Formula, Space group, Theory, Remark, Bulk over shear modulus, Longitudinal sound speed [km/s], Transverse sound speed [km/s], Mean sound speed [km/s], Debye temperature [K], Minimum lattice thermal conductivity [W/(m K)]
BiAg₂YSe₄, No. 10, r2SCAN meta-GGA, -, 3.22, 3.51, 1.65, 1.85, 190, 0.45
Ba₃Si₂B₆O₁₆, No. 2, r2SCAN meta-GGA, -, 1.71, 6.04, 3.46, 3.85, 507, 1.4
NiEuSrO₂Br₂, No. 107, r2SCAN+U, -, 1.35, 3.63, 2.21, 2.44, 270, 0.62
InCaSb, No. 63, r2SCAN+rVV10, "metallic, and in good metals electrons carry most of the heat", 1.59, 4.02, 2.35, 2.61, 248, 0.50
CoBaO₂, No. 152, r2SCAN+U, -, 2.87, 4.86, 2.37, 2.66, 309, 0.81
Rh₄YLaSi₄, No. 123, r2SCAN meta-GGA, "metallic, and in good metals electrons carry most of the heat", 1.62, 5.92, 3.45, 3.82, 443, 1.1
Ga₄YLa, No. 119, r2SCAN meta-GGA, "metallic, and in good metals electrons carry most of the heat", 1.46, 4.88, 2.92, 3.23, 342, 0.75
MgAs2O6, P-31m, r2SCAN meta-GGA, -, 1.67, 7.39, 4.26, 4.73, 655, 1.9